Computed values

Co2PdNb4Se12 (C2/m), (20-1) surface, ending in Se over Se and Se / r²SCAN+rVV10 / surface energy per unit area 0.19 J/m²
YGG garnet / PBE / elastic stiffness coefficient c33 251 GPa / elastic stiffness coefficient c44 84.8 GPa / elastic stiffness coefficient c66 84.8 GPa; vs experiment: C44 = 95.5 GPa (garnet, single crystal, 300 K)
V4OF11 (P1) / r²SCAN+U / electron DOS effective mass 7.6 m_e / conduction-band effective DOS at 300 K 5.3e+20 cm⁻³ / energy difference from the first conduction band to the next with the same spin 0.02 eV / exchange splitting between the conduction band minima of the two spin channels 1.15 eV / hole mass 18 m_e / mdh* 6.2 m_e
CaIrGa3Al (Pmma) / r2SCAN / abs. cross section per particle volume (small sphere in water, 400–700 nm) 9.1 μm²/μm³ / abs. cross section per particle volume (small sphere in water, 700–1350 nm) 4.6 μm²/μm³
In2Te3 (F-43m) / HSE06+D3(BJ) (remark: doubtful: the gap is so narrow that the bands may be crossed or inverted) / calculated direct gap Eg,dir 0.130 eV; vs experiment: In2Te3 (α, F-43m): band gap = 1.2 eV (0 K)
Nb4SiC3 (P63/mmc) / PBEsol+DMFT at 600 K with a fixed double counting / spectral weight on magnetic ions normalised to the total at the poorer edge of the DMFT energy gap, assigned 0 if there is no gap or a broad band sets it 0.00 %
Hg3ZnS2Se2 (Cmm2) / PET-MAD-S 1.6 (machine-learned potential) / heat of formation -0.40 eV/atom
Ag3CuIn4Te8 (P-4), paired Ag-on-Cu and Cu-on-Ag antisites, charge: 0 / r²SCAN+rVV10 / energy cost of swapping two nearby atoms -0.06 eV
Ag2FeGeSe4 (Pmn21) / PBEsol (remark: not the ground state) / net magnetic moment μ 0.49 μB per atom
Ge3As2P (C2/m), 2D sheet, N = 2 layers / r²SCAN+D3(BJ) / cleaving energy 0.37 J/m²
Cu2AlBSe4 (I-4), Eu_{Cu} center, Wyck. 2c, x/a = 0, y/b = 0.5, z/c = 0.25 / r²SCAN with HSE06 band edges (remark: further charges may be stable) / spectral width of the emission at T = 300 K (h⁺ capture, initial q = 0) 0.44 eV
TiRh4Zn2Mg (P4/mmm), on the lattice of TiRh4Zn2Al / r2SCAN / average nearest-neighbour interatomic distance 2.592 Å / mean bond length between the Mg site and its 8 nearest neighbours 2.612 Å